DFT results

[PET-OMat-S (machine-learned potential)] ZrCo3Si4 (Pmm2): unit cell volume = 103.9 Å³, number of formula units Z = 1
[DFT (r2SCAN)] Y3Co2Ge3 (Cmcm): unit cell volume (Z = 4) = 611.5 Å³
[DFT (r2SCAN)] PbSnO4 (P2/c): unit cell volume (12 atoms) = 153.6 Å³
[DFT (PBEsol)] In2Ga4P2SbAs3 (P1): unit cell volume (Z = 1) = 292.8 Å³
[MACE-MPA-0 (machine-learned potential)] Al3InS6 (R3): unit cell volume (hexagonal axes) = 562.1 Å³, number of formula units Z = 3
[DFT (PBE)] ZnIrF7 (C2/m): unit cell volume (36 atoms) = 643.3 Å³
[DFT (r2SCAN)] PdMg4 (Ccce): unit cell volume = 435.5 Å³, number of atoms in the cell = 20, volume per atom = 21.78 Å³
[DFT (r2SCAN)] BaAgCuSiSe4 (I-4): unit cell volume (16 atoms) = 401.3 Å³